Simulation summary

Task: estimate the DFT-r2SCAN result for Sr2Pd6As5 in I4/mmm.
Answer: E_f -0.71 eV atom⁻¹